| Compound | Symmetry | Case | Method | Remark | Result |
|---|---|---|---|---|---|
| Al in place of Si at the interface of C54-TiSi2(111) on Si(001) | - | 1.12×10¹⁴ per cm² | DFT-r2SCAN | the reference site may not be converged; an idealized interface; this method failed its lab check | segregation energy from bulk Si -1.32 eV; energy change on moving the dopant from bulk C54-phase TiSi2 to the interface -0.66 eV; E_bulk(C54-TiSi2) − E_bulk(Si) of the dopant -0.66 eV |
| tetragonal LaSi2 (lanthanum disilicide) | I41/amd | using the CmSi2 lattice constants | DFT-PBEsol | - | average nearest-neighbor distance ⟨dNN⟩ 2.548 Å; ⟨dNN⟩ (La site, 12-fold coordination) 3.047 Å |
| tetragonal Zr2O2Te | I4/mmm | - | DFT-r2SCAN | - | heat of formation -2.54 eV atom⁻¹ |
| tetragonal Ca4Bi2O | I4/mmm | vacant Ca site (VCa), crystallographic site 4c, frac. coords. [0, 0.5, 0] | DFT-HSE06 | - | acceptor ionization energy (0/−1) 0.00 eV; trap depth Ec − Et (0/−1) 1.43 eV; trap level Et − Ev (−1/−2) 0.03 eV; trap depth Ec − Et (−1/−2) 1.39 eV |
| tetragonal Ca2YZn3 | P4/mmm | - | DFT-r2SCAN | - | heat of formation -0.29 eV atom⁻¹ |
| hexagonal Ti10Ge3As3 | P-62m | - | DFT-r2SCAN | - | absorptive part of the interband relative permittivity at 0.5 eV 63; absorptive part of the interband relative permittivity at 0.75 eV 38; absorptive part of the interband relative permittivity at 1 eV 33; absorptive part of the interband relative permittivity at 1.25 eV 31; absorptive part of the interband relative permittivity at 1.5 eV 29; absorptive part of the interband relative permittivity at 2 eV 16 |
| triclinic Ca5Cr3O13 | P1 | - | r2SCAN+U | - | effective mass of holes at an angle of 16° to [111] 12 m₀; effective mass of holes at an angle of 4° to [1−1−1] 37 m₀ |
| rhombohedral PbPuCl6 | R-3 | - | DFT-HSE06 | - | calculated minimum direct band gap 2.17 eV |
| monoclinic Cd3Ge5Cl16 | Cm | - | r2SCAN+rVV10 | - | shortest Ge–Cl distance 2.40 Å; shortest Cd–Cl distance 2.56 Å |
| Sc3WMn8 | P1 | - | DFT-r2SCAN | - | resistivity × MFP, worst axis 57.0 ×10⁻¹⁶ Ω m² |
| tetragonal ZrPd2 (112) surface | I4/mmm | - | DFT-r2SCAN | - | surface energy σ 1.73 J/m^2 |
| monoclinic InAl3P2Sb2 | Cm | (001) biaxial strain, ε = -1% | GW (G0W0@r2SCAN) | - | calculated direct band gap 1.870 eV |